[HSE06] chalcopyrite BeGeN2, germanium self-interstitial: (3+/2+) thermodynamic transition level above the valence band edge = 3.06 eV, (3+/2+) thermodynamic transition level below the conduction band edge = 1.40 eV, (2+/0) thermodynamic transition level above the valence band edge = 3.30 eV, (2+/0) thermodynamic transition level below the conduction band edge = 1.16 eV
[r²SCAN] rhombohedral MgGaZrN3 (R3m): net magnetization = 0.00 μB per atom